First-principles data

Calculations on NbPdTe2 (space group P21/c) with r²SCAN+rVV10 yield a Nb quadrupolar coupling constant CQ (absolute value) of 36.3 MHz and a max. NQR freq. (Nb) of 5.86 MHz.
With r2SCAN meta-GGA, we obtain for BaMnNd2S5 (space group I4/mcm) a Mn quadrupolar coupling constant CQ (absolute value) of 29.3 MHz and a max. NQR freq. (Mn) of 8.80 MHz.
Calculations on FeNbV (space group Imma) with r2SCAN meta-GGA yield a V quadrupolar coupling constant CQ (absolute value) of 1.30 MHz, a max. NQR freq. (V) of 0.278 MHz, a Vzz at the Fe nucleus of 0.69 ×10²¹ V/m² and a ηQ(Fe) of 0.19.
Calculations on Ba2AsN2 (space group C2/m) with r²SCAN+rVV10 yield an As quadrupolar coupling constant CQ (absolute value) of 42.9 MHz, a max. NQR freq. (As) of 23.1 MHz, a Vzz at the N nucleus of 8.33 ×10²¹ V/m², a ηQ(N) of 0.10, a N quadrupolar coupling constant CQ (absolute value) of 4.11 MHz and a max. NQR freq. (N) of 3.19 MHz.
With r2SCAN meta-GGA, we obtain for BaN8OSi6 (space group Imm2) an O quadrupolar coupling constant CQ (absolute value) of 5.05 MHz and a max. NQR freq. (O) of 1.45 MHz.
With r²SCAN+rVV10, we obtain for C10H11ClN2OS (space group P-1) a S quadrupolar coupling constant CQ (absolute value) of 34.5 MHz, a max. NQR freq. (S) of 18.9 MHz, a Vzz at the Cl nucleus of 34.8 ×10²¹ V/m², a ηQ(Cl) of 0.02, a Cl quadrupolar coupling constant CQ (absolute value) of 68.7 MHz and a max. NQR freq. (Cl) of 34.4 MHz.
With r²SCAN+rVV10, we obtain for Al(OH)2I·2H2O (space group C2/c) an I quadrupolar coupling constant CQ (absolute value) of 89.4 MHz and a max. NQR freq. (I) of 25.1 MHz.
Calculations on LaBiGeO5 (space group Pbca) with r2SCAN meta-GGA yield a Bi quadrupolar coupling constant CQ (absolute value) of 548 MHz, a max. NQR freq. (Bi) of 91.1 MHz, a Vzz at the Ge nucleus of 3.16 ×10²¹ V/m², a ηQ(Ge) of 0.99, a Ge quadrupolar coupling constant CQ (absolute value) of 15.0 MHz and a max. NQR freq. (Ge) of 2.28 MHz.
Calculations on LaNiIr (space group P-6m2) with r2SCAN meta-GGA yield a Ni quadrupolar coupling constant CQ (absolute value) of 20.8 MHz and a max. NQR freq. (Ni) of 10.4 MHz.
Calculations on S4TaTi (space group C2/m) with r²SCAN+rVV10 yield a Ta quadrupolar coupling constant CQ (absolute value) of 1040 MHz and a max. NQR freq. (Ta) of 220 MHz.
Calculations on B4NbZr (space group P6/mmm) with r2SCAN meta-GGA yield a Nb quadrupolar coupling constant CQ (absolute value) of 19.2 MHz, a max. NQR freq. (Nb) of 3.20 MHz, a Vzz at the B nucleus of 0.05 ×10²¹ V/m², a ηQ(B) of 0.00, a B quadrupolar coupling constant CQ (absolute value) of 0.049 MHz and a max. NQR freq. (B) of 0.024 MHz.
With r2SCAN meta-GGA, we obtain for F6HgKSc (space group P-31c) a Sc quadrupolar coupling constant CQ (absolute value) of 7.82 MHz, a max. NQR freq. (Sc) of 1.68 MHz, a Vzz at the F nucleus of 5.06 ×10²¹ V/m² and a ηQ(F) of 0.69.
With r²SCAN+rVV10, we obtain for K2CaMgP2 (space group Ibam) a Ca quadrupolar coupling constant CQ (absolute value) of 2.81 MHz, a max. NQR freq. (Ca) of 0.591 MHz, a Vzz at the Mg nucleus of 0.68 ×10²¹ V/m², a ηQ(Mg) of 0.17, a Mg quadrupolar coupling constant CQ (absolute value) of 3.29 MHz and a max. NQR freq. (Mg) of 0.981 MHz.
With r2SCAN meta-GGA, we obtain for N3Ti2Zr2 (space group C2/m) a Ti quadrupolar coupling constant CQ (absolute value) of 21.6 MHz and a max. NQR freq. (Ti) of 4.53 MHz.
Calculations on NaSSeTa (space group P63mc) with r2SCAN meta-GGA yield a S quadrupolar coupling constant CQ (absolute value) of 2.32 MHz and a max. NQR freq. (S) of 1.16 MHz.
Calculations on CuF4Ni (space group P21/c) with r²SCAN+U yield a Ni quadrupolar coupling constant CQ (absolute value) of 2.91 MHz and a max. NQR freq. (Ni) of 1.53 MHz.